{"compound": "Sr3(SeO3)2Cl2", "space_group": "No. 5", "method": "DFT-r2SCAN", "magnetic moment [μB/formula unit]": 0.00}
{"compound": "Mg2CoMn3O8", "space_group": "No. 12", "method": "DFT-r2SCAN", "magnetic moment [μB/formula unit]": 8.00}
{"compound": "HfTa2O7", "space_group": "No. 52", "method": "DFT-r2SCAN", "magnetic moment [μB/formula unit]": 0.00}
{"compound": "PrHg2", "space_group": "P6/mmm", "method": "DFT-PBE", "remark": "not the ground state", "magnetic moment [μB/formula unit]": 2.70}